Simulation summary

GGA-PBEsol run on CeLuB6C6 [R3m] finished: volume of the conventional unit cell (hexagonal axes) = 392.9 Å³, number of atoms in the cell = 42, volume per atom = 9.355 Å³
r2SCAN meta-GGA run on Mg4Hg2CdF12 [P-31m] finished: volume of the conventional unit cell (19 atoms) = 286.1 Å³
DFT-LDA run on K [Im-3m] finished: conventional cell volume (2 atoms) = 117.0 Å³
SevenNet-0 (machine-learned potential) run on ZrRuFeSi [F-43m] finished: cell volume V (16 atoms) = 228.3 Å³
MACE-MPA-0 (machine-learned potential) run on Y6MoO12 [R-3] finished: cell volume (hexagonal axes) = 795.3 Å³, number of formula units Z = 3
HSE06 hybrid DFT run on GaAl4Sb3As2 [R3m] finished: unit-cell volume (hexagonal axes) = 802.7 Å³, number of formula units Z = 3, volume per atom = 26.76 Å³
r2SCAN meta-GGA run on Mg5Zr3 [I4/mmm] finished: unit cell volume = 354.2 Å³, number of formula units Z = 2
r2SCAN+rVV10 run on sodium fluoride (NaF) [P6_3/mmc] finished: conventional cell volume = 95.76 Å³, number of formula units Z = 4